First-principles data

[r2SCAN meta-GGA] Ti6Ru5Ir (space group Immm): ħω_p (intraband, unscreened) = 4.14 eV, smallest principal Drude plasma energy ħω_p = 4.05 eV, lowest-energy plasmon = 11.08 eV, total solar absorptance of an opaque surface = 44 %, visible light transmittance of a 10 nm film = 11 %, hyperbolic bandwidth = 0.00 eV
[r2SCAN meta-GGA] Ba3Cu2Al7 (space group R-3m): ħω_p (intraband, unscreened) = 4.23 eV, smallest principal Drude plasma energy ħω_p = 4.15 eV, lowest-energy plasmon = 11.58 eV, −ε1/ε2 at 633 nm = 0.31, total solar absorptance of an opaque surface = 36 %, visible light transmittance of a 10 nm film = 23 %
[r2SCAN meta-GGA] PaAs2 (space group P4/nmm): ħω_p (intraband, unscreened) = 3.77 eV, smallest principal Drude plasma energy ħω_p = 1.43 eV, lowest-energy plasmon = 17.84 eV, total solar absorptance of an opaque surface = 47 %, visible light transmittance of a 10 nm film = 15 %, hyperbolic bandwidth = 0.00 eV
[r2SCAN meta-GGA] PtIn4Ga (space group I4_1/amd): ħω_p (intraband, unscreened) = 6.06 eV, lowest-energy plasmon = 12.31 eV, −ε1/ε2 at 633 nm = 0.27, total solar absorptance of an opaque surface = 28 %, visible light transmittance of a 10 nm film = 12 %, hyperbolic bandwidth = 0.00 eV
[r2SCAN meta-GGA] RuRh4 (space group I4/m): ħω_p (intraband, unscreened) = 8.26 eV, smallest principal Drude plasma energy ħω_p = 8.14 eV, lowest-energy plasmon = 9.34 eV, −ε1/ε2 at 633 nm = 1.0, total solar absorptance of an opaque surface = 17 %, visible light transmittance of a 10 nm film = 8 %
[r2SCAN meta-GGA] Au7Zn3 (space group C2/m): ħω_p (intraband, unscreened) = 7.76 eV, smallest principal Drude plasma energy ħω_p = 7.10 eV, −ε1/ε2 at 633 nm = 1.8, total solar absorptance of an opaque surface = 21 %, visible light transmittance of a 10 nm film = 38 %, hyperbolic bandwidth = 0.00 eV
[r2SCAN meta-GGA] HfRhZnAl (space group F-43m): ħω_p (intraband, unscreened) = 1.92 eV, lowest-energy plasmon = 15.41 eV, threshold photon energy ħω_ib for interband absorption = 0.92 eV, −ε1/ε2 at 633 nm = 0.03, total solar absorptance of an opaque surface = 46 %, visible light transmittance of a 10 nm film = 32 %
[r2SCAN meta-GGA] Y2RuIr3P4 (space group P-4m2): ħω_p (intraband, unscreened) = 3.88 eV, smallest principal Drude plasma energy ħω_p = 2.51 eV, lowest-energy plasmon = 20.66 eV, total solar absorptance of an opaque surface = 52 %, visible light transmittance of a 10 nm film = 32 %, hyperbolic bandwidth = 0.00 eV